DFT results

Q: What does PET-OMAD-S (machine-learned potential) give for NiAs-type MgS?
A: The unit cell volume is 70.00 Å³ and the number of atoms in the cell is 4.

Task: estimate the r2SCAN meta-GGA result for ScTa3Fe6Co2 in P3m1.
Answer: unit cell volume (12 atoms) 163.2 Å³

Q: What does DFT (PBE) give for ordered Hg0.5Cd0.5Te in P-4m2?
A: The unit cell volume is 145.3 Å³ and the number of atoms in the cell is 4.

Task: estimate the DFT-LDA result for tantalum niobium titanium carbide (Ta2NbTi3C3) in P3m1.
Answer: unit cell volume 115.7 Å³ and number of atoms in the cell 9

Q: What does r²SCAN+rVV10 give for CsKHgGeTe4 in C2/c?
A: The unit cell volume (Z = 8) is 2479 Å³.

Task: estimate the DFT (PBEsol) result for magnesium indium gallium oxide (MgInGaO4) in R3m.
Answer: unit cell volume (hexagonal axes) 244.4 Å³ and number of formula units Z 3

Q: What does r2SCAN meta-GGA give for CsRbSnClI5 in Imm2?
A: The unit cell volume is 784.3 Å³ and the number of formula units Z is 2.

Task: estimate the DFT (PBEsol) result for magnesium cadmium calcium telluride (Mg2CdCaTe4) in Cm.
Answer: unit cell volume (Z = 2) 574.4 Å³ and volume per atom 35.90 Å³

Task: estimate the HSE06 hybrid DFT result for calcium magnesium phosphide (Ca2MgP2) in Cmc2_1.
Answer: unit cell volume (Z = 4) 471.8 Å³

Q: What does DFT (PBEsol) give for MgCd3Zn2S6 in P3m1?
A: The unit cell volume is 269.6 Å³ and the number of atoms in the cell is 12.

Q: What does r²SCAN+rVV10 give for La2PdAgBi4 in Pccm?
A: The unit cell volume is 439.0 Å³ and the number of atoms in the cell is 16.

Q: What does r²SCAN+SOC give for tantalum molybdenum aluminum carbide (Ta3MoAl2C2) in P3m1?
A: The unit cell volume (8 atoms) is 112.0 Å³ and the volume per atom is 14.00 Å³.